Calculated properties

fresnoite-type Cs₂V₃O₈ | r²SCAN+U | average atomic basin volume of cesium from Bader analysis 36.4 Å³ | average atomic basin volume of vanadium from Bader analysis 8.0 Å³ | average atomic basin volume of oxygen from Bader analysis 18.0 Å³
LiInMo3O8 (P3m1), N on O's site, site 3d at 0.5 0.5 0.32, in the growth that favours it most | r²SCAN with HSE06 band edges | formation energy in the +1 charge state with the Fermi level at the valence band maximum 0.74 eV | formation energy in the 0 charge state with the Fermi level at the valence band maximum 1.34 eV | formation energy in the -1 charge state with the Fermi level at the valence band maximum 2.49 eV
monoclinic Ti₁₆GaSi₃₁ (C2, no. 5) | DFT-r2SCAN | net spin moment 0.00 μ_B/atom
monoclinic Mg₂Fe₂Ge₂N (C2/m, no. 12), biaxially strained by +0.5% in the (010) plane | DFT-r2SCAN | atomic volume 14.2 Å3/atom
monoclinic Li₃BiBr₆ (C2, no. 5) | DFT-HSE06 | calculated direct band gap 4.18 eV | calculated E_gap with SO coupling 3.11 eV | calculated Eg^dir (with SOC) 3.21 eV
SrO2 (I4/mmm), no spin | r²SCAN+rVV10 | formation energy -2.16 eV/atom [expt.: SrO2 (I4/mmm): formation enthalpy -153.6 kcal/mol, or -2.22 eV/atom (298 K)]
monoclinic Sc₆PtZn₃ (P2₁/m, no. 11) | DFT-r2SCAN | spontaneous magnetization 0.049 T | Fermi-level spin polarization 2 %
Ra2NpCmO6 (C2/m) | DFT-r2SCAN | hole effective mass along [001] 5.0 mₑ | m*h,b 11 mₑ
kiddcreekite Cu₆SnWS₈, magnesium replacing copper, at the defect's most favorable μ limit | r²SCAN with HSE06 band edges (remark: further charges may be stable) | ΔHf (EF = E_VBM + Eg/2) 1.01 eV
trigonal HgO (P3₂21, no. 154), biaxially strained by +1.5% in the (112̄0) plane | r²SCAN+D3(BJ) (remark: doubtful) | average nearest-neighbor distance 2.033 Å | shortest center-to-vertex distance in the Hg coordination polyhedron 2.033 Å | distance from mercury to the furthest atom in its first coordination sphere 2.035 Å
orthorhombic BaCu₂In₅ (Immm, no. 71) | DFT-r2SCAN | barium 5p occupation number per atom 6.0 | occupied Ba 5p band centre relative to EF -13.96 eV | copper 3d occupation number per atom 9.7 | occupied Cu 3d band centre relative to EF -3.38 eV | indium 5s occupation number per atom 1.2 | occupied In 5s band centre relative to EF -5.52 eV
tetragonal BaSi₂P₂ (P4₂mc, no. 105) | DFT-r2SCAN | ν of the strongest IR band 455 cm⁻¹ | band strength A of the most intense IR absorption 632 km/mol | IR intensity summed over all modes 1779 km/mol | maximum polar-mode LO frequency ωLO 480 cm⁻¹
rhombohedral Mg₂Mn₃O₈ (R3̄m, no. 166) | r²SCAN + spin-orbit coupling | orbital moment μL of Mn for spins parallel to the a axis -0.014 Bohr magnetons
monoclinic Na₃Mg₂NpO₆ (C2/m, no. 12) | DFT-r2SCAN | formation energy -2.64 eV/atom
Si₂CN₄ (100) (Aea2) covered by MoP (101̄0) (P6̄m2) | r²SCAN+rVV10 (remark: this method failed a lab check: work of separation) | W_sep 1.06 J/m^2
tetragonal ordered Zr₀.₅Hf₀.₅Ru (P4/mmm, no. 123), constrained to the ZrTaRu₂ lattice | optB88-vdW | calculated band gap 0.00 eV